Simulation summary

vdW-DF2 predicts that Cd1 Cl6 Na2 Sn1 (space group R3, no. 146) has a cell volume (hexagonal axes) of 829.7 Å³ and a number of atoms in the cell of 30. r²SCAN+rVV10 gives LiMo2O4 (space group P-1) a cell volume of 147.7 Å³, a number of atoms in the cell of 14 and a volume per atom of 10.55 Å³. PBEsol predicts that Bi2 In3 Sb1 (space group Pmm2, no. 25) has a volume of the conventional unit cell (12 atoms) of 344.7 Å³ and a volume per atom of 28.73 Å³. r²SCAN gives In1 Ir2 Zr1 (space group I4/mmm, no. 139) a unit cell volume of 136.7 Å³, a number of formula units Z of 2 and a volume per atom of 17.09 Å³. r²SCAN predicts that O4 Rh1 Ta1 (space group P2/c, no. 13) has a volume of the conventional unit cell (Z = 2) of 132.3 Å³ and a volume per atom of 11.03 Å³. r²SCAN predicts that Ir1 Mo8 (space group I4/mmm, no. 139) has a unit cell volume (18 atoms) of 281.0 Å³. r²SCAN predicts that Li2GeF6 (space group P42/mnm) has a unit-cell volume of 182.0 Å³, a number of atoms in the cell of 18 and a volume per atom of 10.11 Å³. r²SCAN+rVV10 predicts that Ge1 In1 Te2 (space group R3̄m, no. 166) has a conventional cell volume (hexagonal axes) of 334.1 Å³, a number of atoms in the cell of 12 and a volume per atom of 27.84 Å³. LDA gives Li2FeNi3O8 (space group R-3m) a unit cell volume (hexagonal axes) of 371.0 Å³, a number of formula units Z of 3 and a volume per atom of 8.832 Å³. MACE-MPA-0 (machine-learned potential) gives Cu2 La1 Si3 (space group P6/mmm, no. 191) a conventional cell volume of 100.6 Å³ and a number of atoms in the cell of 6. MACE-MPA-0 (machine-learned potential) predicts that CsAgBr2I (space group I4/mmm) has a volume of the unit cell (20 atoms) of 744.0 Å³. r²SCAN predicts that C1 N3 Ta2 V2 (space group Pmm2, no. 25) has a cell volume of 79.37 Å³ and a number of formula units Z of 1. rev-vdW-DF2 gives S4 Se2 Ta1 Ti2 (space group P3m1, no. 156) a unit cell volume (9 atoms) of 184.4 Å³. PBEsol gives MoAu8 (space group I4/mmm) a conventional cell volume (18 atoms) of 303.8 Å³ and a volume per atom of 16.88 Å³. r²SCAN predicts that Cs1 F6 Na1 Ti1 (space group Pbcm, no. 57) has a volume of the conventional unit cell (36 atoms) of 598.3 Å³. HSE06 predicts that Rh1 Ti1 V1 (space group P2/c, no. 13) has a cell volume of 342.3 Å³, a number of atoms in the cell of 24 and a volume per atom of 14.26 Å³. PBEsol predicts that In1 N3 Sc2 (space group Cmcm, no. 63) has a unit cell volume of 279.3 Å³ and a number of atoms in the cell of 24. PET-OMat-S (machine-learned potential) gives C3 Hf1 Ta2 (space group C2/m, no. 12) a cell volume (24 atoms) of 278.3 Å³ and a volume per atom of 11.60 Å³. r²SCAN+rVV10 predicts that Ga1 In2 N5 Y2 (space group R3̄m, no. 166) has a unit cell volume (hexagonal axes) of 379.5 Å³, a number of atoms in the cell of 30 and a volume per atom of 12.65 Å³. RPBE+D3 predicts that In2SbAs (space group P-4m2) has a unit cell volume of 130.4 Å³ and a number of formula units Z of 1. HSE12s gives Al1 Ni5 (space group Cmmm, no. 65) (remark: doubtful: the cell isn't fully relaxed) a volume of the conventional unit cell of 150.9 Å³ and a number of atoms in the cell of 12. r²SCAN+rVV10 gives RhNb2O7 (space group P4/mbm) a cell volume V (20 atoms) of 254.4 Å³. HSE06 predicts that monoclinic thallium gallium diselenide (remark: it relaxed far from the starting structure) has a cell volume V (Z = 16) of 1876 Å³. r²SCAN predicts that Li3 O7 Ti3 (space group R3, no. 146) has a conventional cell volume (hexagonal axes, Z = 3) of 369.7 Å³. PBEsol+D3(BJ) predicts that Ca2Al2Se5 (space group P-3m1) has a volume of the conventional unit cell (Z = 1) of 218.8 Å³. PET-MAD-S 1.6 (machine-learned potential) gives Al4Sb3As (space group P3m1) a cell volume V of 222.9 Å³ and a number of atoms in the cell of 8. PBEsol gives tantalum diarsenide (space group C2/m, no. 12) a volume of the unit cell (12 atoms) of 212.3 Å³ and a volume per atom of 17.69 Å³. r²SCAN gives Ca4 Ge10 La5 (space group Cmmm, no. 65) a unit cell volume of 973.6 Å³, a number of formula units Z of 2 and a volume per atom of 25.62 Å³. r²SCAN+SOC gives SnSi3C (space group Imm2) a conventional cell volume (20 atoms) of 367.1 Å³ and a volume per atom of 18.36 Å³. PBEsol predicts that Ag2 Hg1 Sn1 Te4 (space group Pmm2, no. 25) has a conventional cell volume (Z = 1) of 263.8 Å³ and a volume per atom of 32.98 Å³. vdW-DF-C09 predicts that As2 Mg1 O6 (space group P3̄1m, no. 162) has a volume of the conventional unit cell (Z = 1) of 93.34 Å³. HSE06 gives In8 O19 Ra8 (space group Cm, no. 8) a unit cell volume (70 atoms) of 1260 Å³ and a volume per atom of 18.00 Å³.